Simulation summary

compound, symmetry, case, functional, ΔE_f [eV atom⁻¹]
CaLa3Co2O8, #8, -, r2SCAN+U, -2.90
TiNi6Ge, #123, -, r2SCAN, -0.35
Ti12Ga3Ge, Pmmm, -, r2SCAN, -0.36
KRbLaYTe4, P2/m, -, r2SCAN+D3(BJ)-ATM, -1.71
Cu2In2SnSb, #115, -, PBEsol, 0.00
CeSe2Br2, #12, -, r2SCAN+rVV10, -1.49
FePtTe4, P2/m, -, r2SCAN+rVV10, -0.22
CrCoIrPdPtZn3, #99, -, r2SCAN, -0.32
KCeGeSe4, #4, -, r2SCAN+rVV10, -1.33
ScIr2Al, #123, -, r2SCAN, -1.07
K3Ca2UTe6, #12, -, r2SCAN+rVV10, -1.43
RhSiSe3Cl, #156, -, r2SCAN+rVV10, -0.58
TaW2AlC2, #194, -, PET-OMat-S (machine-learned potential), -0.23
Sr3WN4, #114, -, r2SCAN+rVV10, -1.10
Pt0.25Ni0.75Ge, #62, disordered solid solution, r2SCAN, -0.31
C10H17Cl3CuN4O, #2, -, r2SCAN+rVV10, -0.28